Simulation summary

Crystal & Symmetry & Method & Result & lab value \\
\hline
monoclinic As$_2$PoTe$_2$ & P2$_1$/c, no. 14 & r2SCAN+rVV10 & theoretical density 6.50 g/cm³; signed distance to the hull of all other phases (positive above) 45 meV per atom; cohesion energy 2.68 eV/atom & - \\
Ti2O3(CNO)2 & P-1 & r2SCAN+rVV10 & theoretical density 2.63 g/cm³; signed distance to the hull of all other phases (positive above) 751 meV per atom; cohesion energy 5.75 eV/atom & - \\
orthorhombic Th$_2$LaPS$_4$ & Pna2$_1$, no. 33 & r2SCAN+rVV10 & theoretical density 6.63 g/cm³; cohesion energy 6.30 eV/atom & - \\
tetragonal IrNiLaAs$_2$ & P4/nmm, no. 129 & r2SCAN & theoretical density 9.88 g/cm³; signed distance to the hull of all other phases (positive above) 8 meV per atom; cohesion energy 5.20 eV/atom; electronic density of states at the Fermi level N(E$_F$) 0.47 per eV per atom & - \\
C15 Laves phase Pt$_2$Ba & - & r2SCAN & theoretical density 13.74 g/cm³; cohesion energy 5.33 eV/atom; electronic density of states at the Fermi level N(E$_F$) 0.46 per eV per atom & - \\
tetragonal CdHg$_2$PdLi$_4$ & I4/mmm, no. 139 & r2SCAN & theoretical density 8.25 g/cm³; signed distance to the hull of all other phases (positive above) 31 meV per atom; cohesion energy 1.90 eV/atom; electronic density of states at the Fermi level N(E$_F$) 0.29 per eV per atom & - \\
InSeI & P3m1 & r2SCAN+rVV10 & theoretical density 5.71 g/cm³; signed distance to the hull of all other phases (positive above) -6 meV per atom; cohesion energy 2.92 eV/atom & InSeI (tetragonal, I41/a): density 4.69 g/cm³ (experimental density, not X-ray) \\
orthorhombic RhNa$_2$H$_5$ & Fmm2, no. 42 & r2SCAN & theoretical density 2.68 g/cm³; cohesion energy 2.62 eV/atom & - \\
tetragonal titanium(II) telluride & P4/nmm, no. 129 & PBEsol & theoretical density 6.79 g/cm³; electronic density of states at the Fermi level N(E$_F$) 0.57 per eV per atom & - \\
cubic RhCaKH$_6$ & F$\bar{4}$3m, no. 216 & r2SCAN & theoretical density 2.95 g/cm³; signed distance to the hull of all other phases (positive above) -10 meV per atom; cohesion energy 3.02 eV/atom & - \\
barium yttrium iron oxide BaYFe$_4$O$_7$ & P1 & r2SCAN+U & theoretical density 5.17 g/cm³; signed distance to the hull of all other phases (positive above) 38 meV per atom & - \\
Li5Sr & P6/mmm & r2SCAN & theoretical density 1.23 g/cm³; signed distance to the hull of all other phases (positive above) 11 meV per atom; cohesion energy 1.61 eV/atom; electronic density of states at the Fermi level N(E$_F$) 0.57 per eV per atom & - \\